K2NaSc3Se6 in Cm by r2SCAN meta-GGA -> conventional cell volume (24 atoms) 610.4 Å³, volume per atom 25.43 Å³
orthorhombic iron diantimonide (FeSb2) in Pnnm by r2SCAN meta-GGA -> conventional cell volume 126.7 Å³, number of formula units Z 2
orthorhombic Ta3B4 in Immm by r2SCAN meta-GGA -> conventional cell volume (Z = 2) 144.2 Å³
Hf3AlC2 MAX phase in P63/mmc by r2SCAN meta-GGA -> conventional cell volume 182.9 Å³, number of atoms in the cell 12, volume per atom 15.24 Å³
monoclinic Pb3GeSe8 in P2/m by r2SCAN+rVV10 -> conventional cell volume (12 atoms) 302.4 Å³, volume per atom 25.20 Å³
monoclinic Sn2TiZrZn2O10 in Cm by r2SCAN meta-GGA -> conventional cell volume 410.8 Å³, number of formula units Z 2, volume per atom 12.84 Å³
monoclinic Cu3SrSb2 in C2/m by r2SCAN meta-GGA -> conventional cell volume (24 atoms) 507.4 Å³, volume per atom 21.14 Å³
tetragonal PuCs2I2Br4 in I4/mmm by r2SCAN+rVV10 -> conventional cell volume 711.9 Å³, number of formula units Z 2, volume per atom 39.55 Å³
tetragonal Fe4PtCo2 in I4mm by SevenNet-l3i5 (machine-learned potential) -> conventional cell volume (Z = 2) 172.2 Å³
tetragonal Ti2ScHfP2 in P4mm by HSEsol -> conventional cell volume (Z = 1) 94.62 Å³
trigonal In2Ir2YMg in P-3m1 by r2SCAN meta-GGA -> conventional cell volume 118.8 Å³, number of atoms in the cell 6
triclinic KO8 in P1 by r2SCAN meta-GGA -> conventional cell volume 148.5 Å³, number of formula units Z 1
Heusler Ru2TiSn in Fm-3m by DFT (PBEsol) -> conventional cell volume 240.9 Å³, number of atoms in the cell 16
trigonal MoZrCN in P3m1 by DFT-LDA -> conventional cell volume 42.93 Å³, number of atoms in the cell 4
InSc3N4 in R3m by DFT (PBEsol) -> conventional cell volume (hexagonal axes) 348.9 Å³, number of atoms in the cell 24, volume per atom 14.54 Å³
hexagonal IrCoNb in P6_3/mmc by r2SCAN meta-GGA -> conventional cell volume (Z = 2) 83.64 Å³, volume per atom 13.94 Å³
rhombohedral AuKCsCl in R3m by PET-MAD-S 1.6 (machine-learned potential) -> conventional cell volume (hexagonal axes) 465.0 Å³, number of atoms in the cell 12
orthorhombic Cd4BeSe3Te2 in Imm2 by r2SCAN meta-GGA -> conventional cell volume (20 atoms) 573.4 Å³
BiCrO3 in C2/c by r2SCAN meta-GGA -> conventional cell volume (Z = 8) 474.0 Å³, volume per atom 11.85 Å³
In4PAs3 in Pm by DFT (PBEsol) -> conventional cell volume 220.1 Å³, number of formula units Z 1
monoclinic GaRhZr2 in P2_1/m by r2SCAN meta-GGA -> conventional cell volume 151.5 Å³, number of formula units Z 2, volume per atom 18.94 Å³
cubic Pb7Pt3 in Im-3m by DFT (PBEsol) -> conventional cell volume 990.5 Å³, number of atoms in the cell 40, volume per atom 24.76 Å³
tetragonal ZnPt3Hf2 in P4mm by r2SCAN meta-GGA -> conventional cell volume 102.3 Å³, number of formula units Z 1, volume per atom 17.05 Å³
tetragonal AlNi5As in P4/mmm by LAK -> conventional cell volume 86.85 Å³, number of atoms in the cell 7